Simulation summary

SmCoSi [P4/nmm] by r²SCAN -> E_above_hull 0.0 meV per atom, density of states at the Fermi level 0.35 per eV per atom, band-structure Sommerfeld coefficient γ_band 2.49 mJ/(mol K²), mass per unit volume 7.15 g/cc, total magnetization excluding 4f moments 0.00 μB per formula unit